[r2SCAN with HSE06 band edges] Ba2Mg3F10 [C2/m], O on F's site, site 4i at 0.37 0 0.26: no-phonon line energy for electron trapping by the defect in charge state 0 = 5.10 eV, Franck–Condon shift for electron capture at charge 0 = 1.82 eV, average phonon energy for electron capture in charge state 0 = 43 meV, lower-bound Huang-Rhys factor for capture of an electron by the defect with charge 0 = 41.8, photoluminescence peak energy for radiative recombination of a conduction-band electron with the defect in charge state 0 = 3.28 eV
[r2SCAN with HSE06 band edges] yttrium iridium oxide (Y₃IrO₆) [R3̄], Yᵢ defect: no-phonon line energy for electron trapping by the defect in charge state 0 = 2.36 eV, Franck–Condon shift for electron capture at charge 0 = 0.88 eV, average phonon energy for electron capture in charge state 0 = 58 meV, classical energy barrier to non-radiative electron capture by the defect in charge state 0 = 0.63 eV, photoluminescence peak energy for radiative recombination of a conduction-band electron with the defect in charge state 0 = 1.48 eV, emission FWHM at 300 K for electron capture in charge state 0 = 0.59 eV
[r2SCAN with HSE06 band edges] InAl3P4 [P-43m], Al vacancy: zero-phonon line energy E_ZPL for capture of a hole by the defect with charge -2 = 1.35 eV, relaxation energy for hole capture in charge state -2 = 0.11 eV, peak photon energy emitted if hole capture by the -2 charge state is radiative = 1.24 eV, free-to-bound emission linewidth at 300 K (hole capture in charge state -2) = 0.18 eV
[HSE06] monoclinic HfO2 [P21/c], interstitial Au (remark: further charges may be stable): no-phonon line energy for electron trapping by the defect in charge state +2 = 3.61 eV, Franck–Condon shift for electron capture at charge +2 = 1.77 eV, photoluminescence peak energy for radiative recombination of a conduction-band electron with the defect in charge state +2 = 1.84 eV, emission FWHM at 300 K for electron capture in charge state +2 = 0.84 eV
[r2SCAN+rVV10 with HSE06 band edges] MoSeS [P3̄m1], V_Mo defect: zero-phonon line energy E_ZPL for capture of a hole by the defect with charge -2 = 0.86 eV, relaxation energy for hole capture in charge state -2 = 0.09 eV, avg. phonon energy (h⁺ capture at q = -2) = 18 meV, lower-bound estimate of the Huang–Rhys parameter S for hole trapping in charge state -2 = 5.1, crossing-point barrier for nonradiative multiphonon hole capture by the center in charge state -2 = 1.56 eV, peak photon energy emitted if hole capture by the -2 charge state is radiative = 0.76 eV
[r2SCAN with HSE06 band edges] Ga₇BN₈ [Cm], Gaᵢ defect (remark: further charges may be stable): zero-phonon line energy E_ZPL for capture of a hole by the defect with charge +2 = 2.55 eV, relaxation energy for hole capture in charge state +2 = 1.12 eV, avg. phonon energy (h⁺ capture at q = +2) = 84 meV, lower-bound estimate of the Huang–Rhys parameter S for hole trapping in charge state +2 = 13.3, crossing-point barrier for nonradiative multiphonon hole capture by the center in charge state +2 = 0.46 eV, peak photon energy emitted if hole capture by the +2 charge state is radiative = 1.43 eV
[r2SCAN with HSE06 band edges] AcSF [P4/nmm], Mg_Ac defect (remark: further charges may be stable): no-phonon line energy for electron trapping by the defect in charge state 0 = 2.16 eV, Franck–Condon shift for electron capture at charge 0 = 0.94 eV, average phonon energy for electron capture in charge state 0 = 25 meV, lower-bound Huang-Rhys factor for capture of an electron by the defect with charge 0 = 38.1, classical energy barrier to non-radiative electron capture by the defect in charge state 0 = 0.40 eV, photoluminescence peak energy for radiative recombination of a conduction-band electron with the defect in charge state 0 = 1.22 eV
[r2SCAN with HSE06 band edges] KS2O3 [Cc], F on O's site, site 4a at 0.12 0.06 0.44: zero-phonon line energy E_ZPL for capture of a hole by the defect with charge -1 = 2.58 eV, relaxation energy for hole capture in charge state -1 = 1.25 eV, avg. phonon energy (h⁺ capture at q = -1) = 41 meV, lower-bound estimate of the Huang–Rhys parameter S for hole trapping in charge state -1 = 30.4, crossing-point barrier for nonradiative multiphonon hole capture by the center in charge state -1 = 0.36 eV, peak photon energy emitted if hole capture by the -1 charge state is radiative = 1.33 eV
[r2SCAN with HSE06 band edges] lanthanum beryllium aluminum sulfide (La₃BeAlS₇) [P6₃], V_S defect, on the 6c site with fractional coordinates (0.11, 0.59, 0.28) (remark: further charges may be stable): zero-phonon line energy E_ZPL for capture of a hole by the defect with charge +1 = 2.25 eV, relaxation energy for hole capture in charge state +1 = 0.62 eV, avg. phonon energy (h⁺ capture at q = +1) = 33 meV, lower-bound estimate of the Huang–Rhys parameter S for hole trapping in charge state +1 = 18.5, crossing-point barrier for nonradiative multiphonon hole capture by the center in charge state +1 = 1.08 eV, peak photon energy emitted if hole capture by the +1 charge state is radiative = 1.63 eV
[r2SCAN with HSE06 band edges] α-Bi₂Mo₃O₁₂, C_O defect, 4e site (0.38, 0.21, 0.43): zero-phonon line energy E_ZPL for capture of a hole by the defect with charge -2 = 2.33 eV, relaxation energy for hole capture in charge state -2 = 0.83 eV, avg. phonon energy (h⁺ capture at q = -2) = 58 meV, lower-bound estimate of the Huang–Rhys parameter S for hole trapping in charge state -2 = 14.3, crossing-point barrier for nonradiative multiphonon hole capture by the center in charge state -2 = 0.69 eV, peak photon energy emitted if hole capture by the -2 charge state is radiative = 1.51 eV
[r2SCAN with HSE06 band edges] Sr₇Hf(BO₃)₆ [R3̄], N_O defect, 18f site at (0.04, 0.16, 0.38): no-phonon line energy for electron trapping by the defect in charge state 0 = 3.79 eV, Franck–Condon shift for electron capture at charge 0 = 1.24 eV, average phonon energy for electron capture in charge state 0 = 76 meV, lower-bound Huang-Rhys factor for capture of an electron by the defect with charge 0 = 16.3, classical energy barrier to non-radiative electron capture by the defect in charge state 0 = 1.31 eV, photoluminescence peak energy for radiative recombination of a conduction-band electron with the defect in charge state 0 = 2.55 eV
[r2SCAN with HSE06 band edges] ordered Mg₀.₅Cd₀.₅O [R3m], Li_Cd defect (remark: further charges may be stable): no-phonon line energy for electron trapping by the defect in charge state 0 = 1.20 eV, Franck–Condon shift for electron capture at charge 0 = 0.87 eV, average phonon energy for electron capture in charge state 0 = 49 meV, lower-bound Huang-Rhys factor for capture of an electron by the defect with charge 0 = 17.6, classical energy barrier to non-radiative electron capture by the defect in charge state 0 = 0.03 eV
[r2SCAN+rVV10 with HSE06 band edges] Sb₂S₃ [C2/m], Mn_Sb defect, 4i position, fractional coordinates 0.13, 0, 0.49 (remark: further charges may be stable): no-phonon line energy for electron trapping by the defect in charge state 0 = 0.99 eV, Franck–Condon shift for electron capture at charge 0 = 0.54 eV, average phonon energy for electron capture in charge state 0 = 29 meV, lower-bound Huang-Rhys factor for capture of an electron by the defect with charge 0 = 18.4, classical energy barrier to non-radiative electron capture by the defect in charge state 0 = 0.10 eV, photoluminescence peak energy for radiative recombination of a conduction-band electron with the defect in charge state 0 = 0.45 eV
[r2SCAN with HSE06 band edges] bixbyite Y₂O₃, Zn_Y defect, 24d: 0.28, 0, 0.25: no-phonon line energy for electron trapping by the defect in charge state 0 = 4.22 eV, Franck–Condon shift for electron capture at charge 0 = 1.06 eV, average phonon energy for electron capture in charge state 0 = 49 meV, lower-bound Huang-Rhys factor for capture of an electron by the defect with charge 0 = 21.6, classical energy barrier to non-radiative electron capture by the defect in charge state 0 = 2.38 eV, photoluminescence peak energy for radiative recombination of a conduction-band electron with the defect in charge state 0 = 3.17 eV
[r2SCAN+rVV10 with HSE06 band edges] AlICl₆ [P2₁], Be_Al defect (remark: further charges may be stable): no-phonon line energy for electron trapping by the defect in charge state 0 = 1.67 eV, Franck–Condon shift for electron capture at charge 0 = 1.10 eV, average phonon energy for electron capture in charge state 0 = 35 meV, lower-bound Huang-Rhys factor for capture of an electron by the defect with charge 0 = 31.1, classical energy barrier to non-radiative electron capture by the defect in charge state 0 = 0.08 eV
[r2SCAN with HSE06 band edges] LiGeBO₄ [I4̄], V_O defect (remark: further charges may be stable): no-phonon line energy for electron trapping by the defect in charge state +1 = 3.94 eV, average phonon energy for electron capture in charge state +1 = 75 meV, photoluminescence peak energy for radiative recombination of a conduction-band electron with the defect in charge state +1 = 2.55 eV
[HSE06] Al₇BN₈ [Cm], C_N defect, Wyckoff position 2a (0.42, 0, 0.67): no-phonon line energy for electron trapping by the defect in charge state 0 = 3.20 eV, average phonon energy for electron capture in charge state 0 = 90 meV, emission FWHM at 300 K for electron capture in charge state 0 = 0.69 eV
[r2SCAN with HSE06 band edges] Dy2ZnS4 [Pnma], Zn vacancy: no-phonon line energy for electron trapping by the defect in charge state -1 = 2.27 eV, Franck–Condon shift for electron capture at charge -1 = 0.62 eV, average phonon energy for electron capture in charge state -1 = 21 meV, lower-bound Huang-Rhys factor for capture of an electron by the defect with charge -1 = 30.1, classical energy barrier to non-radiative electron capture by the defect in charge state -1 = 1.10 eV, photoluminescence peak energy for radiative recombination of a conduction-band electron with the defect in charge state -1 = 1.65 eV
[r2SCAN+rVV10 with HSE06 band edges] ordered Ca₃BiAs₀.₅P₀.₅ [P2₁/c], V_P defect: no-phonon line energy for electron trapping by the defect in charge state +2 = 0.83 eV, Franck–Condon shift for electron capture at charge +2 = 0.31 eV, average phonon energy for electron capture in charge state +2 = 21 meV, lower-bound Huang-Rhys factor for capture of an electron by the defect with charge +2 = 14.5, classical energy barrier to non-radiative electron capture by the defect in charge state +2 = 0.21 eV, photoluminescence peak energy for radiative recombination of a conduction-band electron with the defect in charge state +2 = 0.51 eV
[r2SCAN with HSE06 band edges] magnesium platinum oxide (Mg₂Pt₃O₈) [C2/m], Al_Mg defect: zero-phonon line energy E_ZPL for capture of a hole by the defect with charge 0 = 1.90 eV
[r2SCAN+rVV10 with HSE06 band edges] potassium niobium selenide (K₃NbSe₄) [Pnma], Mn_Nb defect (remark: further charges may be stable): zero-phonon line energy E_ZPL for capture of a hole by the defect with charge -1 = 1.54 eV, relaxation energy for hole capture in charge state -1 = 0.55 eV, avg. phonon energy (h⁺ capture at q = -1) = 17 meV, lower-bound estimate of the Huang–Rhys parameter S for hole trapping in charge state -1 = 32.1, crossing-point barrier for nonradiative multiphonon hole capture by the center in charge state -1 = 0.44 eV, peak photon energy emitted if hole capture by the -1 charge state is radiative = 0.99 eV
[r2SCAN with HSE06 band edges] zinc-blende Ge₀.₅Si₀.₅ [F4̄3m], Siᵢ defect: zero-phonon line energy E_ZPL for capture of a hole by the defect with charge +1 = 0.58 eV, relaxation energy for hole capture in charge state +1 = 0.07 eV, peak photon energy emitted if hole capture by the +1 charge state is radiative = 0.51 eV, free-to-bound emission linewidth at 300 K (hole capture in charge state +1) = 0.14 eV
[r2SCAN with HSE06 band edges] LiNbO3-type ZnTiO3 [R3c], F on O's site (remark: further charges may be stable): zero-phonon line energy E_ZPL for capture of a hole by the defect with charge 0 = 3.77 eV, relaxation energy for hole capture in charge state 0 = 0.86 eV, avg. phonon energy (h⁺ capture at q = 0) = 77 meV, lower-bound estimate of the Huang–Rhys parameter S for hole trapping in charge state 0 = 11.1, crossing-point barrier for nonradiative multiphonon hole capture by the center in charge state 0 = 2.48 eV, peak photon energy emitted if hole capture by the 0 charge state is radiative = 2.92 eV
[r2SCAN+rVV10 with HSE06 band edges] AgAlTeSe [I2₁2₁2₁], V_Se defect: zero-phonon line energy E_ZPL for capture of a hole by the defect with charge -1 = 1.66 eV, relaxation energy for hole capture in charge state -1 = 0.19 eV, avg. phonon energy (h⁺ capture at q = -1) = 23 meV, lower-bound estimate of the Huang–Rhys parameter S for hole trapping in charge state -1 = 8.5, crossing-point barrier for nonradiative multiphonon hole capture by the center in charge state -1 = 2.82 eV, peak photon energy emitted if hole capture by the -1 charge state is radiative = 1.47 eV
[r2SCAN with HSE06 band edges] karrooite (MgTi₂O₅) [Cmcm], Oᵢ defect (remark: further charges may be stable): no-phonon line energy for electron trapping by the defect in charge state +1 = 3.36 eV, Franck–Condon shift for electron capture at charge +1 = 1.61 eV, average phonon energy for electron capture in charge state +1 = 73 meV, lower-bound Huang-Rhys factor for capture of an electron by the defect with charge +1 = 22.1, photoluminescence peak energy for radiative recombination of a conduction-band electron with the defect in charge state +1 = 1.75 eV
[r2SCAN+rVV10 with HSE06 band edges] barium strontium arsenide (Ba₂SrAs₄) [Fdd2], O_As defect, site multiplicity 16, Wyckoff letter b, coordinates 0.09, 0.33, 1.0 (remark: further charges may be stable): zero-phonon line energy E_ZPL for capture of a hole by the defect with charge -1 = 0.60 eV, relaxation energy for hole capture in charge state -1 = 0.28 eV, crossing-point barrier for nonradiative multiphonon hole capture by the center in charge state -1 = 0.09 eV, peak photon energy emitted if hole capture by the -1 charge state is radiative = 0.32 eV
[r2SCAN with HSE06 band edges] T-YTaO4 [I41/a], Ta on Y's site (remark: further charges may be stable): zero-phonon line energy E_ZPL for capture of a hole by the defect with charge +1 = 4.09 eV, relaxation energy for hole capture in charge state +1 = 0.78 eV, avg. phonon energy (h⁺ capture at q = +1) = 80 meV, lower-bound estimate of the Huang–Rhys parameter S for hole trapping in charge state +1 = 9.7, crossing-point barrier for nonradiative multiphonon hole capture by the center in charge state +1 = 3.51 eV, peak photon energy emitted if hole capture by the +1 charge state is radiative = 3.31 eV
[r2SCAN with HSE06 band edges] Ruddlesden-Popper Sr2HfO4 [I4/mmm], O vacancy, site 4e at 0 0 0.16 (remark: further charges may be stable; The perfect crystal gains by a distortion that a defect or a carrier set off in another calculation, so it is probably unstable at 0 K, and these numbers are for the undistorted form): zero-phonon line energy E_ZPL for capture of a hole by the defect with charge +1 = 3.27 eV, relaxation energy for hole capture in charge state +1 = 1.01 eV, avg. phonon energy (h⁺ capture at q = +1) = 46 meV, lower-bound estimate of the Huang–Rhys parameter S for hole trapping in charge state +1 = 21.8, crossing-point barrier for nonradiative multiphonon hole capture by the center in charge state +1 = 1.26 eV, peak photon energy emitted if hole capture by the +1 charge state is radiative = 2.26 eV
[r2SCAN+rVV10 with HSE06 band edges] Ba₃InSe₄Br [I4/mcm], V_In defect: zero-phonon line energy E_ZPL for capture of a hole by the defect with charge -2 = 1.69 eV, relaxation energy for hole capture in charge state -2 = 1.14 eV, avg. phonon energy (h⁺ capture at q = -2) = 6 meV, lower-bound estimate of the Huang–Rhys parameter S for hole trapping in charge state -2 = 183.7, crossing-point barrier for nonradiative multiphonon hole capture by the center in charge state -2 = 0.07 eV
[r2SCAN with HSE06 band edges] orthorhombic perovskite BiInO₃ [Pna2₁], F_O defect, Wyckoff position 4a (0.17, 0.16, 0.23): zero-phonon line energy E_ZPL for capture of a hole by the defect with charge 0 = 3.27 eV, relaxation energy for hole capture in charge state 0 = 1.28 eV, avg. phonon energy (h⁺ capture at q = 0) = 40 meV, lower-bound estimate of the Huang–Rhys parameter S for hole trapping in charge state 0 = 32.3, crossing-point barrier for nonradiative multiphonon hole capture by the center in charge state 0 = 0.78 eV, peak photon energy emitted if hole capture by the 0 charge state is radiative = 2.00 eV
[r2SCAN with HSE06 band edges] Li₄GeO₄ [Cmcm], Al_Ge defect (remark: further charges may be stable): no-phonon line energy for electron trapping by the defect in charge state 0 = 3.82 eV, Franck–Condon shift for electron capture at charge 0 = 1.23 eV, average phonon energy for electron capture in charge state 0 = 74 meV, lower-bound Huang-Rhys factor for capture of an electron by the defect with charge 0 = 16.6, classical energy barrier to non-radiative electron capture by the defect in charge state 0 = 1.37 eV, photoluminescence peak energy for radiative recombination of a conduction-band electron with the defect in charge state 0 = 2.59 eV
[HSE06] zinc telluride (ZnTe), Zr_Zn defect: zero-phonon line energy E_ZPL for capture of a hole by the defect with charge 0 = 1.43 eV, relaxation energy for hole capture in charge state 0 = 0.15 eV, avg. phonon energy (h⁺ capture at q = 0) = 21 meV, lower-bound estimate of the Huang–Rhys parameter S for hole trapping in charge state 0 = 7.5, crossing-point barrier for nonradiative multiphonon hole capture by the center in charge state 0 = 2.65 eV, peak photon energy emitted if hole capture by the 0 charge state is radiative = 1.27 eV